Computed values

Formula & Space group & Method & Result \\
\hline
orthorhombic Na2CdPb & Cmcm & DFT-r2SCAN & magnetic moment 0.00 μB per formula unit \\
cubic EuPd3B & Pm-3m & DFT-r2SCAN & total spin moment per formula unit 0.00 μB \\
trigonal Zr6Tc5Au & P-3m1 & DFT-r2SCAN & magnetic moment 0.00 μB per formula unit \\
tetragonal Pd4Ni4Pt & I4/mmm & EV93 & magnetic moment per formula unit 4.83 μB \\